DFT results

Crystal, Space group, System, measured, Theory, Remark, Result
W2NCl8, P-1, -, -, r²SCAN+U+rVV10, -, magnetisation 0.043 T
NbV3(PO4)6, P1, -, -, r²SCAN+U, -, other spins edge below the valence band top 1.08 eV; other spins edge above the conduction band bottom 0.22 eV
TiNiSn(100) (F-43m) on Ga2O3(100) (C2/m), -, -, -, r²SCAN+rVV10 with HSE06 band edges, -, valence offset (film less substrate) 3.54 eV; conduction offset (film less substrate) -0.0316 eV
β-Ga2O3, C2/m, S on O's site next to Zr on Ga's site, -, r2SCAN, S_O–Zr_Ga(+5) may not be converged; the host may rearrange around S_O–Zr_Ga(+5); S_O(+4) may not be converged; the host may rearrange around S_O(+4), binding energy (positive if they attract) (S_O(+4) + Zr_Ga(+1) → S_O–Zr_Ga(+5)) -1.39 eV
Mn4Si7, P-4c2, -, -, r2SCAN, -, mean Bader basin volume (Mn) 10.9 Å³; mean Bader basin volume (Si) 12.1 Å³
crystalline Pd3Mo on amorphous Al2O3, -, -, -, r²SCAN with HSE06 band edges, a learned potential made the glass; doubtful, hole barrier 3.719 eV
OsO(PO4), "C2/c, No. 15", -, -, r2SCAN, -, volume 12 Å³ per atom
C4H9NO2Se, "P-1, No. 2", in the C4H9NO2S lattice, -, G0W0+BSE, -, binding energy of the lowest direct exciton 2.141 eV; energy of the lowest bright exciton 5.764 eV; refractive index at 589 nm with excitons 1.722
MgSeO4 (magnesium selenate), "Cmcm, No. 63", Cr substituting for Mg, -, r²SCAN with HSE06 band edges, further charges may be stable, unpaired electrons (charge +2) 2; unpaired electrons (charge +1) 3; unpaired electrons (charge -2) 0.00; unpaired electrons (charge -4) 0.00
ordered Mg0.5Cd0.5At2, "I4_1/a, No. 88", -, -, rVV10, -, shear modulus (Hill average) 5.65 GPa; Young's modulus (Hill average) 15.16 GPa; highest zone-centre vibration of the computed cell 260.9 cm⁻¹; energy of mixing from MgAt2 and CdAt2 in the P42/nmc structure 0.409 meV/atom; Poisson's ratio (Hill average) 0.342
Mg2CdO3, "P-3m1, No. 164", Fe substituting for Mg, -, HSE06, -, transition level above valence band (+2/+1) 0.17 eV; transition level below conduction band (+2/+1) 3.48 eV; transition level above valence band (+1/0) 2.69 eV; transition level below conduction band (+1/0) 0.95 eV
film of PbSe(100) (Fm-3m) on AgGaSe2(101) (I-42d), -, -, -, r²SCAN+rVV10, -, work of separation 0.411 J/m²; shortest distance across 2.73 Å; interface dipole -0.528 eV
Ta2Ru2NiCo3, C2/m, -, -, PBEsol, -, density of states within about 0.2 eV of the Fermi level 1.026 states/eV per atom; shear modulus (Hill average) 137.2 GPa; Young's modulus (Hill average) 353.2 GPa; Poisson's ratio (Hill average) 0.287; longitudinal speed of sound in a polycrystal 5.918 km/s; transverse speed of sound in a polycrystal 3.233 km/s
stannite CuZn2GaS4, -, -, -, r2SCAN, -, hole mass (in the ab plane) 1.2 m_e; hole mass (along c) 1.0 m_e
NaBaPt2Pb4, "Amm2, No. 38", -, -, r2SCAN, -, mean Bader basin volume (Na) 10.9 Å³; mean Bader basin volume (Ba) 27.2 Å³; mean Bader basin volume (Pt) 28.2 Å³; mean Bader basin volume (Pb) 30.6 Å³
Sn7Se5Te2, "R-3m, No. 166", -, -, SevenNet-0 (machine-learned potential), -, lowest optical phonon at the zone centre (negative if imaginary) -48.80 cm⁻¹
Mn3FeAl4, P4/mmm, -3% uniaxial strain along [001], -, MGGAC, -, density of states within about 0.2 eV of the Fermi level 0.573 states/eV per atom; spin polarisation near the Fermi level -39.38 %; largest spin moment on one atom 3.202 μB
poitevinite (CuSO4·H2O), -, -, "formation enthalpy = -1085.8 kJ/mol for CuSO4(H2O), or -1.2504 eV/atom", r²SCAN+rVV10, -, formation energy -1.2 eV per atom
VCo3Ni4, "I4/mmm, No. 139", -, -, PBEsol, -, lowest optical phonon at the zone centre (negative if imaginary) 157.3 cm⁻¹
RbLiMoO4, Cc, "F on O's site, site 4a at 0.24 0.21 0.57", -, r²SCAN with HSE06 band edges, -, zero phonon line (hole capture at charge 0) 3.92 eV; relaxation energy (hole capture at charge 0) 1.53 eV; mean phonon energy (hole capture at charge 0) 56 meV; classical barrier to nonradiative capture (hole capture at charge 0) 0.93 eV; emission peak if radiative (hole capture at charge 0) 2.39 eV; emission width at 300 K (hole capture at charge 0) 0.78 eV
Ir4Zn3Ga, "I4/mmm, No. 139", -, -, r2SCAN, -, elastic constant (C11) 391 GPa; elastic constant (C12) 139 GPa; elastic constant (C13) 183 GPa; elastic constant (C33) 345 GPa; elastic constant (C44) 126 GPa; elastic constant (C66) 80.4 GPa
Cd2In2O5(11-20), "R3m, No. 160", 5.3 Å thick film, -, r²SCAN+D3(BJ), -, computed band gap 1.0 eV
wurtzite aluminum nitride, -, Y substituting for Al paired with O substituting for N, -, PBE0, -, transition level above valence band (+1/-1) 5.39 eV
CaMgSe2, "C2/m, No. 12", -, -, PBEsol, -, formation energy -1.5 eV per atom